First-principles data

Y3SbSe2 (Immm), on the lattice of Y3SbTe2 by GGA-PBEsol → density of states within about 0.2 eV of the Fermi level 0.511 states/eV per atom
PuOF (P4/nmm) by PBEsol+SOC (remark: doubtful) → density of states within about 0.2 eV of the Fermi level 1.181 states/eV per atom
Al2 Rh1 Ti1 (P$\bar{6}$m2), in the TiAgAl$_{2}$ lattice by GGA-PBEsol → density of states within about 0.2 eV of the Fermi level 0.871 states/eV per atom, mean Fermi velocity 2.994 10⁵ m/s
Zr5C2N3 (P-6m2), on the lattice of Nb5C2N3 by GGA-PBEsol → density of states within about 0.2 eV of the Fermi level 0.462 states/eV per atom
Hf3 S2 Se3 Te1 (P3m1), -1.6% biaxial strain parallel to (0001) by HSE06+D3(BJ) → density of states within about 0.2 eV of the Fermi level 0.141 states/eV per atom, energy relative to the unstrained cell 5.856 meV/atom, mean in-plane stress, positive in tension -2.296 GPa
Ti2Br5Cl (Amm2) by LDA → density of states within about 0.2 eV of the Fermi level 0.700 states/eV per atom
La1 Pd4 Sn2(101) surface (I4/mcm), 8.8 Å thick film by HSE06 → density of states within about 0.2 eV of the Fermi level 0.440 states/eV per atom
C1 O2 Zr6 (P$\bar{3}$1m) by GGA-PBEsol → density of states within about 0.2 eV of the Fermi level 0.920 states/eV per atom, shear modulus (Hill average) 69.12 GPa, Young's modulus (Hill average) 182.7 GPa, elastic constant C11 279.5 GPa, elastic constant C12 120.4 GPa, elastic constant C13 112.8 GPa
HoNiBi (F-43m) by WC → density of states within about 0.2 eV of the Fermi level 5.913 states/eV per atom, mean Fermi velocity 0.298 10⁵ m/s, spin polarisation near the Fermi level -96.70 %, largest spin moment on one atom 3.675 μB
Mo2 Si2 V1 (P4/mbm), -2.4% biaxial strain parallel to (001) by TM → density of states within about 0.2 eV of the Fermi level 0.802 states/eV per atom
Cu2 Ga1 Pt5(100) surface (Pbam), 10.7 Å thick film by GGA-PBEsol → density of states within about 0.2 eV of the Fermi level 0.749 states/eV per atom
Co5 In2 Ni1 (R3m), -2% biaxial strain parallel to (10$\bar{1}$0) by HISS (remark: doubtful: the cells may be in different spin or electronic states, so their differences needn't come from the stated change) → density of states within about 0.2 eV of the Fermi level 0.228 states/eV per atom, spin polarisation near the Fermi level -7.50 %, largest spin moment on one atom 2.458 μB
V3Ag2 (I4/mmm), on the lattice of Ti3Ag2 by r²SCAN → density of states within about 0.2 eV of the Fermi level 0.884 states/eV per atom, shear modulus (Hill average) 31.00 GPa, Young's modulus (Hill average) 78.59 GPa, elastic constant C11 121.4 GPa, elastic constant C12 29.62 GPa, elastic constant C13 40.52 GPa
Hg1 O1 (Pm$\bar{3}$m) by GGA-PBEsol → density of states within about 0.2 eV of the Fermi level 0.512 states/eV per atom, mean Fermi velocity 1.882 10⁵ m/s
Hf3 N5 Ta2 (C2/m) by LDA → density of states within about 0.2 eV of the Fermi level 0.298 states/eV per atom
Au1 Ti2 V1 (Ama2) by TPSS → density of states within about 0.2 eV of the Fermi level 0.828 states/eV per atom
TaTi2SiC4 (P3m1), -1.6% uniaxial strain along [0001] by GGA-PBEsol → density of states within about 0.2 eV of the Fermi level 0.274 states/eV per atom, energy relative to the unstrained cell 1.851 meV/atom, uniaxial stress, positive in tension -2.958 GPa
Al1 Ta2 V3 (P4/mmm), in the V$_{3}$W$_{2}$Al lattice by GGA-PBEsol → density of states within about 0.2 eV of the Fermi level 0.916 states/eV per atom, shear modulus (Hill average) 71.49 GPa, Young's modulus (Hill average) 193.5 GPa, elastic constant C11 316.1 GPa, elastic constant C12 199.4 GPa, elastic constant C13 155.8 GPa
Au1 In1 O2 (R$\bar{3}$m) by WC → density of states within about 0.2 eV of the Fermi level 0.173 states/eV per atom, mean Fermi velocity 1.885 10⁵ m/s
Ir1 Mg1 Zn2 (I$\bar{4}$m2) by r²SCAN-L → density of states within about 0.2 eV of the Fermi level 0.363 states/eV per atom, mean Fermi velocity 6.544 10⁵ m/s
TaSi3C4 (Amm2), at 6 GPa by LDA → density of states within about 0.2 eV of the Fermi level 0.257 states/eV per atom
B2 In1 Mo4 P1 (P$\bar{6}$m2) by GGA-PBEsol → density of states within about 0.2 eV of the Fermi level 0.474 states/eV per atom, shear modulus (Hill average) 114.5 GPa, Young's modulus (Hill average) 289.5 GPa, elastic constant C11 331.0 GPa, elastic constant C12 99.83 GPa, elastic constant C13 161.1 GPa
Mo3 Sn1 (P4/mmm), in the Ta$_{3}$Sn lattice by HSE06 → density of states within about 0.2 eV of the Fermi level 0.761 states/eV per atom, mean Fermi velocity 4.148 10⁵ m/s
Ag1 C1 La1 (P4/nmm) by mBEEF → density of states within about 0.2 eV of the Fermi level 0.484 states/eV per atom
SrLaAg2Ga2 (P-3m1), +2.4% uniaxial strain along [11-20], other dimensions held by GGA-PBEsol (remark: doubtful: it relaxed to a cell whose proportions differ from the given one's by over 8%) → density of states within about 0.2 eV of the Fermi level 0.826 states/eV per atom, energy relative to the unstrained cell 3.767 meV/atom, uniaxial stress, positive in tension 2.144 GPa
Cu1 Pt5 (P4/mmm), in the Au$_{5}$Cu lattice by PBEsol+SOC → density of states within about 0.2 eV of the Fermi level 1.463 states/eV per atom
ordered Zr$_{0.5}$Ti$_{0.5}$Te$_{2}$ (P2/m), [001] axis strained uniaxially by -1% by r²SCAN+D3(BJ) (remark: doubtful) → density of states within about 0.2 eV of the Fermi level 0.301 states/eV per atom
Y2PtAu (Fm-3m) by LAK → density of states within about 0.2 eV of the Fermi level 0.617 states/eV per atom, mean Fermi velocity 6.547 10⁵ m/s
PtRh2Zn (Cmmm) by LDA → density of states within about 0.2 eV of the Fermi level 0.888 states/eV per atom, mean Fermi velocity 4.411 10⁵ m/s
N2 Nb1 Ta3 Zr2 (P4mm), -0.8% biaxial strain parallel to (001) by r²SCAN+SOC → density of states within about 0.2 eV of the Fermi level 0.611 states/eV per atom, energy relative to the unstrained cell 1.876 meV/atom, mean in-plane stress, positive in tension -2.558 GPa
C1 Ga2 (P6$_{3}$/mmc), in the Al$_{2}$C lattice by optB88-vdW → density of states within about 0.2 eV of the Fermi level 0.113 states/eV per atom
Cd1 S2 Sn4 Te3 (I4/mmm) by r²SCAN+SOC → density of states within about 0.2 eV of the Fermi level 0.216 states/eV per atom